Computed values

vdW-DF-C09 gives Cd2BaP2 (I4/mmm, no. 139) a unit cell volume of 236.4 Å³, a number of formula units Z of 2 and a volume per atom of 23.64 Å³.
r2SCAN gives Pt2Sn3 (R-3c, no. 167) a unit cell volume (hexagonal axes, 30 atoms) of 689.6 Å³.
PBEsol gives CaPbSnHfO6 (Pmm2, no. 25) a unit cell volume (Z = 1) of 137.0 Å³.
PBE gives MgInH3 (Pm-3m, no. 221) a conventional cell volume (5 atoms) of 63.23 Å³ and a volume per atom of 12.65 Å³.
HSEsol predicts that Mg4Cd11SnTe16 (I-42m, no. 121) has a unit cell volume (64 atoms) of 2198 Å³.
r2SCAN gives palladium monosilicide (Cmcm, no. 63) a cell volume V of 123.5 Å³ and a number of formula units Z of 4.
PBEsol predicts that Rb2MgI2Cl2 (I4/mmm) has a unit cell volume of 538.1 Å³ and a number of formula units Z of 2.
AM05 predicts that Sr2RuSnO6 (P4/mmm, no. 123) (remark: doubtful) has a conventional cell volume of 128.7 Å³ and a number of formula units Z of 1.